Calculated properties

Compound & Space group & System & Functional & Result \\
\hline
CaCu2Si2 & I4/mmm & on the lattice of SrCu2Si2 & PBEsol & average nearest-neighbor distance ⟨d$_{NN}$⟩ 2.566 Å; average distance from the Ca site to its 16 nearest neighbors 3.191 Å \\
Mg$_2$H$_2$O$_3$ & P$\bar{3}$m1 & ultrathin sheet, 2 layers & r²SCAN+D3(BJ) & cleaving energy 0.61 J/m^2 \\